Computed values

- RhFe3 in P4/mmm: r²SCAN resistivity times mean free path along worst axis 14.4 ×10⁻¹⁶ Ω m², spin polarisation of current 55 %
- Bi2NdLi3S6 in C2/m: r²SCAN (remark: 4f levels left out) energy above hull 7 meV/atom, density 4.92 g/cm³, formation energy with spin-orbit coupling -1.199 eV/atom
- KNbO3 in P4mm, +5.4% shear strain between [110] and [001]: HSE06 (remark: doubtful: the cells may differ in a second way, such as a distortion that only some of them made, so their differences needn't come from the stated change) mean electron effective mass 0.54 electron masses
- Sc2Te3(001) on Xe(100), fit 2: r2SCAN+rVV10 with HSE06 band edges valence offset (film less substrate) 3.60 eV, conduction offset (film less substrate) -3.04 eV
- Rb2AgS3C3N3 in P2_1/c: r2SCAN shifted to the HSE06 gap onset of direct absorption at 1 per μm 4.46 eV, calculated onset above band gap 0.18 eV, onset of direct absorption at 10 per μm 4.90 eV, direct absorption at 589 nm 0.00 per μm, efficiency of an ideal solar cell 0.5 μm thick by direct absorption 0.0 %
- InPt2Pd4 in C2/m: r²SCAN nearest neighbours (Pt–Pt) 2.76 Å, nearest neighbours (Pd–In) 2.77 Å, nearest neighbours (Pd–Pd) 2.78 Å
- Pb2Cs2I5Br in Amm2: r²SCAN volume 47.7 Å³ per atom
- SnAu5Ba6 in Immm: r²SCAN states at the Fermi level 0.75 per eV per atom